Calculated properties

LaMnOSe2 (#12) (at T = 300 K) was studied in r²SCAN, where its frequency below which phonons contribute 50% of κL in 100 nm grains equals 68 cm⁻¹ and its frequency below which phonons contribute 90% of κL in 100 nm grains equals 138 cm⁻¹.
Within r²SCAN, Pd2TaAl (#123) is found to have a DOS(EF) (with SOC) of 0.55 per eV per atom.
Within r2SCAN+rVV10, the Sn(110)/Be(10-11) interface, coincidence cell 3 is found to have a work per unit area to separate the interface into two free surfaces of 1.61 J m-2, a shortest nearest-neighbour distance across the interface of 2.52 Å and a contact potential difference V_CPD of -0.609 eV.
Sr substituting for Ca (next to 3 Ir and 10 Sn) in Ca2RuIrSn4 (Amm2) (1 in 8) was studied in HSE, where its substitutional energy equals 0.2 eV.
Zr3NiPt2ZnIn2 (#38) was studied in r²SCAN, where its size of the Zn NMR quadrupolar coupling CQ equals 1.77 MHz, its highest NQR transition frequency for Zn equals 0.478 MHz, its principal component of the electric field gradient at the indium site equals 5.87 ×10²¹ V/m², its η of the EFG at In equals 0.87, its size of the In NMR quadrupolar coupling CQ equals 110 MHz and its highest NQR transition frequency for In equals 17.1 MHz.
Within r2SCAN+rVV10, a film of Ni(001) on HfGeO4(112) (scheelite structure) (remark: this method failed a lab check: a work of adhesion's change between two substrates) is found to have a reversible work per unit area to separate the interface into two free surfaces of 2.08 J m-2, a work of adhesion (capped at twice the metal surface energy) of 2.08 J m-2 and a wetting angle of 107 deg.
Within r²SCAN, HfCoRhZn (#216) is found to have a V/N of 14 A^3/atom.
N substituting for O in Li3Zn2SbO6 (#12) (8j site at (0.23, 0.34, 0.74), most favorable growth conditions for the defect) was studied in r2SCAN with HSE06 band edges, where its E_form at the VBM (q = 0) equals 3.18 eV and its E_form at the VBM (q = -1) equals 5.16 eV.
Within r²SCAN, ZrAl2Ge (#139) is found to have an ωp of 4.53 eV, a Fermi velocity vF (rms) of 5.86 ×10⁵ m/s, a ρλ of 14.7 ×10⁻¹⁶ Ω m², a min. plasma freq. of 4.16 eV, a ħω_p (max) of 5.18 eV and a figure of merit ρλ along the optimal transport axis of 12.1 ×10⁻¹⁶ Ω m².
RbInI3 (P-1) was studied in r2SCAN+rVV10, where its electron effective mass equals 0.99 m_e.
Within r2SCAN+rVV10, RbMnP (P4/nmm) (at 300 K) is found to have a Λ_median of heat-carrying phonons of 55 nm, a median heat-carrier speed of 2.2 km/s and a median relaxation time τ of the heat carriers of 21 ps.
Dy5Mg24 (#217) was studied in r²SCAN (remark: metallic, and in good metals electrons carry most of the heat), where its B/G ratio equals 1.75, its longitudinal elastic wave velocity (vl) equals 4.75 km/s, its shear wave velocity equals 2.70 km/s, its average speed of sound equals 3.00 km/s, its θD equals 308 K and its minimum lattice thermal conductivity equals 0.67 W/m·K.
Within PBEsol+DMFT at 600 K with a fixed double counting, Lu2Rh3Al9 (#63) is found to have a proportion of states on the magnetic ions at the poorer edge of the DMFT band gap, defined as 0 if the gap is absent or set by a broad band of 0.00 %.
Li5MnCl8 (Cmmm) was studied in r2SCAN+U, where its total magnetic moment per atom equals 0.0 μ_B/atom.
zinc-blende gallium antimonide (+2.25% [110]/[001] shear strain) was studied in revTPSS, where its ΔE vs. the undeformed cell equals 1.710 meV/atom and its shear stress σs equals 0.854 GPa.
Within HSE06+SOC, positive charge carriers (holes) in ScGa7N8 (#8) is found to have a maximum PF/τ at 300 K of 15 ×10¹⁰ W/(m K² s), a maximum PF/τ at 600 K of 40 ×10¹⁰ W/(m K² s) and a maximum PF/τ at 900 K of 54 ×10¹⁰ W/(m K² s).